Nb12Zn3Al intermetallic (Pmmm, no. 47) / r2SCAN / interband imaginary permittivity ε″ at 3 eV: 19 / interband imaginary permittivity ε″ at 5 eV: 10
CrMn2Fe5 (I4/mmm) / r2SCAN / interband imaginary permittivity ε″ at 0.5 eV: 92 / interband imaginary permittivity ε″ at 0.75 eV: 49 / interband imaginary permittivity ε″ at 1 eV: 38 / interband imaginary permittivity ε″ at 1.25 eV: 33 / interband imaginary permittivity ε″ at 1.5 eV: 30 / interband imaginary permittivity ε″ at 2 eV: 21
europium tin sulfide Eu2SnS4 (Pbam, no. 55) / r²SCAN+rVV10 / interband imaginary permittivity ε″ at 3 eV: 3.8 / interband imaginary permittivity ε″ at 5 eV: 6.5
potassium thorium selenide KTh2Se6 (Immm, no. 71) / r²SCAN+rVV10 / interband imaginary permittivity ε″ at 0.5 eV: 0.00 / interband imaginary permittivity ε″ at 0.75 eV: 0.00 / interband imaginary permittivity ε″ at 1 eV: 0.00 / interband imaginary permittivity ε″ at 1.25 eV: 0.00 / interband imaginary permittivity ε″ at 1.5 eV: 0.42 / interband imaginary permittivity ε″ at 2 eV: 1.5
ScW2Al4 (I4/mmm) / r2SCAN / interband imaginary permittivity ε″ at 0.5 eV: 51 / interband imaginary permittivity ε″ at 0.75 eV: 42 / interband imaginary permittivity ε″ at 1 eV: 27 / interband imaginary permittivity ε″ at 1.25 eV: 23 / interband imaginary permittivity ε″ at 1.5 eV: 20 / interband imaginary permittivity ε″ at 2 eV: 18
Cu5Au6Si (Immm) / r2SCAN / interband imaginary permittivity ε″ at 0.5 eV: 113 / interband imaginary permittivity ε″ at 0.75 eV: 53 / interband imaginary permittivity ε″ at 1 eV: 26 / interband imaginary permittivity ε″ at 1.25 eV: 16 / interband imaginary permittivity ε″ at 1.5 eV: 9.7 / interband imaginary permittivity ε″ at 2 eV: 7.0
ScNi2Ga (P63/mmc) / r2SCAN / interband imaginary permittivity ε″ at 3 eV: 11 / interband imaginary permittivity ε″ at 5 eV: 6.2
SrRu2IrGa4 (R-3m) / r2SCAN / interband imaginary permittivity ε″ at 0.5 eV: 31 / interband imaginary permittivity ε″ at 0.75 eV: 34 / interband imaginary permittivity ε″ at 1 eV: 22 / interband imaginary permittivity ε″ at 1.25 eV: 22 / interband imaginary permittivity ε″ at 1.5 eV: 23 / interband imaginary permittivity ε″ at 2 eV: 13
IrPdAl2 (Fm-3m) / r2SCAN / interband imaginary permittivity ε″ at 0.5 eV: 29 / interband imaginary permittivity ε″ at 0.75 eV: 30 / interband imaginary permittivity ε″ at 1 eV: 12 / interband imaginary permittivity ε″ at 1.25 eV: 7.6 / interband imaginary permittivity ε″ at 1.5 eV: 7.2 / interband imaginary permittivity ε″ at 2 eV: 6.2
yttrium platinum germanide Y5Pt2Ge5 (C2/m, no. 12) / r2SCAN / interband imaginary permittivity ε″ at 3 eV: 14 / interband imaginary permittivity ε″ at 5 eV: 9.1
calcium platinum tin antimonide Ca2Pt4Sn3Sb (P-4m2, no. 115) / r2SCAN / interband imaginary permittivity ε″ at 3 eV: 6.1 / interband imaginary permittivity ε″ at 5 eV: 7.7
LaYAu3 intermetallic (Cmcm, no. 63) / r2SCAN / interband imaginary permittivity ε″ at 3 eV: 5.3 / interband imaginary permittivity ε″ at 5 eV: 7.0
BaIrSn intermetallic (C2/m, no. 12) / r2SCAN / interband imaginary permittivity ε″ at 3 eV: 9.9 / interband imaginary permittivity ε″ at 5 eV: 6.0
CaPd2Al3 intermetallic (P6/mmm, no. 191) / r2SCAN / interband imaginary permittivity ε″ at 3 eV: 7.1 / interband imaginary permittivity ε″ at 5 eV: 6.0
ZrNb2C3 (Immm) / r2SCAN / interband imaginary permittivity ε″ at 0.5 eV: 42 / interband imaginary permittivity ε″ at 0.75 eV: 25 / interband imaginary permittivity ε″ at 1 eV: 14 / interband imaginary permittivity ε″ at 1.25 eV: 11 / interband imaginary permittivity ε″ at 1.5 eV: 9.2 / interband imaginary permittivity ε″ at 2 eV: 7.2
magnesium gallium silicide Mg6GaSi (Amm2, no. 38) / r2SCAN / interband imaginary permittivity ε″ at 3 eV: 11 / interband imaginary permittivity ε″ at 5 eV: 2.1